With r2SCAN, we obtain for Ni5Pt4Ru (P4/mmm) an absorptive part of the interband relative permittivity at 0.5 eV of 141, an absorptive part of the interband relative permittivity at 0.75 eV of 100, an absorptive part of the interband relative permittivity at 1 eV of 62, an absorptive part of the interband relative permittivity at 1.25 eV of 46, an absorptive part of the interband relative permittivity at 1.5 eV of 37 and an absorptive part of the interband relative permittivity at 2 eV of 24.

Calculations on Mn3Ni4Zn (R-3m) with r2SCAN yield an absorptive part of the interband relative permittivity at 3 eV of 11 and an absorptive part of the interband relative permittivity at 5 eV of 6.9.

Calculations on LaNi8Y3 (R3m) with r2SCAN yield an absorptive part of the interband relative permittivity at 0.5 eV of 69, an absorptive part of the interband relative permittivity at 0.75 eV of 65, an absorptive part of the interband relative permittivity at 1 eV of 64, an absorptive part of the interband relative permittivity at 1.25 eV of 41, an absorptive part of the interband relative permittivity at 1.5 eV of 31 and an absorptive part of the interband relative permittivity at 2 eV of 26.

Calculations on NaPd3Sn2 (P6mm) with r2SCAN yield an absorptive part of the interband relative permittivity at 0.5 eV of 24, an absorptive part of the interband relative permittivity at 0.75 eV of 24, an absorptive part of the interband relative permittivity at 1 eV of 28, an absorptive part of the interband relative permittivity at 1.25 eV of 31, an absorptive part of the interband relative permittivity at 1.5 eV of 24 and an absorptive part of the interband relative permittivity at 2 eV of 13.

Calculations on Ru3Ta (I4/mmm) with r2SCAN yield an absorptive part of the interband relative permittivity at 0.5 eV of 134, an absorptive part of the interband relative permittivity at 0.75 eV of 77, an absorptive part of the interband relative permittivity at 1 eV of 63, an absorptive part of the interband relative permittivity at 1.25 eV of 41, an absorptive part of the interband relative permittivity at 1.5 eV of 37 and an absorptive part of the interband relative permittivity at 2 eV of 31.

With r2SCAN, we obtain for AlMg4Y5 (P4/mmm) an absorptive part of the interband relative permittivity at 3 eV of 11 and an absorptive part of the interband relative permittivity at 5 eV of 5.5.

With r2SCAN, we obtain for Ba2In4IrPd (Amm2) an absorptive part of the interband relative permittivity at 3 eV of 10 and an absorptive part of the interband relative permittivity at 5 eV of 4.6.

Calculations on Pd2Cu3Au3 (Immm) with r2SCAN yield an absorptive part of the interband relative permittivity at 0.5 eV of 55, an absorptive part of the interband relative permittivity at 0.75 eV of 25, an absorptive part of the interband relative permittivity at 1 eV of 21, an absorptive part of the interband relative permittivity at 1.25 eV of 21, an absorptive part of the interband relative permittivity at 1.5 eV of 18 and an absorptive part of the interband relative permittivity at 2 eV of 14.

Calculations on AlB4Cr3 (Pmmm) with r2SCAN yield an absorptive part of the interband relative permittivity at 0.5 eV of 68, an absorptive part of the interband relative permittivity at 0.75 eV of 62, an absorptive part of the interband relative permittivity at 1 eV of 35, an absorptive part of the interband relative permittivity at 1.25 eV of 29, an absorptive part of the interband relative permittivity at 1.5 eV of 27 and an absorptive part of the interband relative permittivity at 2 eV of 19.

With r2SCAN+rVV10, we obtain for marcasite-type platinum dibismuthide an absorptive part of the interband relative permittivity at 3 eV of 15 and an absorptive part of the interband relative permittivity at 5 eV of 6.6.

Calculations on Ge3Pt2Y (C2/m) with r2SCAN yield an absorptive part of the interband relative permittivity at 3 eV of 16 and an absorptive part of the interband relative permittivity at 5 eV of 8.7.

With r2SCAN, we obtain for DyGeNi (Pnma) an absorptive part of the interband relative permittivity at 0.5 eV of 35, an absorptive part of the interband relative permittivity at 0.75 eV of 18, an absorptive part of the interband relative permittivity at 1 eV of 14, an absorptive part of the interband relative permittivity at 1.25 eV of 19, an absorptive part of the interband relative permittivity at 1.5 eV of 18 and an absorptive part of the interband relative permittivity at 2 eV of 14.

Calculations on Ba3Ge4Ni4 (Immm) with r2SCAN yield an absorptive part of the interband relative permittivity at 0.5 eV of 55, an absorptive part of the interband relative permittivity at 0.75 eV of 40, an absorptive part of the interband relative permittivity at 1 eV of 37, an absorptive part of the interband relative permittivity at 1.25 eV of 18, an absorptive part of the interband relative permittivity at 1.5 eV of 17 and an absorptive part of the interband relative permittivity at 2 eV of 12.

Calculations on AlCa2In3Zn4 (P-4m2) with r2SCAN yield an absorptive part of the interband relative permittivity at 0.5 eV of 24, an absorptive part of the interband relative permittivity at 0.75 eV of 22, an absorptive part of the interband relative permittivity at 1 eV of 15, an absorptive part of the interband relative permittivity at 1.25 eV of 13, an absorptive part of the interband relative permittivity at 1.5 eV of 16 and an absorptive part of the interband relative permittivity at 2 eV of 27.

With r2SCAN, we obtain for Co2Hf2Nb (Immm) an absorptive part of the interband relative permittivity at 0.5 eV of 69, an absorptive part of the interband relative permittivity at 0.75 eV of 52, an absorptive part of the interband relative permittivity at 1 eV of 48, an absorptive part of the interband relative permittivity at 1.25 eV of 42, an absorptive part of the interband relative permittivity at 1.5 eV of 36 and an absorptive part of the interband relative permittivity at 2 eV of 28.

With r2SCAN, we obtain for AlSiSr (P-6m2) an absorptive part of the interband relative permittivity at 0.5 eV of 0.00, an absorptive part of the interband relative permittivity at 0.75 eV of 0.56, an absorptive part of the interband relative permittivity at 1 eV of 19, an absorptive part of the interband relative permittivity at 1.25 eV of 9.9, an absorptive part of the interband relative permittivity at 1.5 eV of 5.6 and an absorptive part of the interband relative permittivity at 2 eV of 5.3.

With r2SCAN, we obtain for Cu4S3Tl (P4/mmm) an absorptive part of the interband relative permittivity at 3 eV of 4.8 and an absorptive part of the interband relative permittivity at 5 eV of 5.6.

Calculations on Ca2GaNi2 (C2/c) with r2SCAN yield an absorptive part of the interband relative permittivity at 3 eV of 9.4 and an absorptive part of the interband relative permittivity at 5 eV of 3.9.

With r2SCAN, we obtain for Ag2GeHgO4 (Fmm2) an absorptive part of the interband relative permittivity at 3 eV of 1.9 and an absorptive part of the interband relative permittivity at 5 eV of 3.0.

Calculations on La5NiGe3 (P63/mcm) with r2SCAN yield an absorptive part of the interband relative permittivity at 3 eV of 13 and an absorptive part of the interband relative permittivity at 5 eV of 10.

Calculations on As2ScZr (P4/mmm) with r2SCAN yield an absorptive part of the interband relative permittivity at 0.5 eV of 9.4, an absorptive part of the interband relative permittivity at 0.75 eV of 8.0, an absorptive part of the interband relative permittivity at 1 eV of 8.6, an absorptive part of the interband relative permittivity at 1.25 eV of 7.5, an absorptive part of the interband relative permittivity at 1.5 eV of 7.9 and an absorptive part of the interband relative permittivity at 2 eV of 9.1.

Calculations on CoZn (P4/mmm) with r2SCAN yield an absorptive part of the interband relative permittivity at 3 eV of 14 and an absorptive part of the interband relative permittivity at 5 eV of 10.

Calculations on Pt2Sc3Y (Pmc2_1) with r2SCAN yield an absorptive part of the interband relative permittivity at 0.5 eV of 69, an absorptive part of the interband relative permittivity at 0.75 eV of 34, an absorptive part of the interband relative permittivity at 1 eV of 19, an absorptive part of the interband relative permittivity at 1.25 eV of 17, an absorptive part of the interband relative permittivity at 1.5 eV of 20 and an absorptive part of the interband relative permittivity at 2 eV of 17.

Calculations on Rh4AgZnGa2 (P4/mmm) with r2SCAN yield an absorptive part of the interband relative permittivity at 0.5 eV of 35, an absorptive part of the interband relative permittivity at 0.75 eV of 25, an absorptive part of the interband relative permittivity at 1 eV of 18, an absorptive part of the interband relative permittivity at 1.25 eV of 16, an absorptive part of the interband relative permittivity at 1.5 eV of 17 and an absorptive part of the interband relative permittivity at 2 eV of 18.